formula, space group, method, volume [Å³/atom]
KCuZnTe2, Cccm, PBE, 28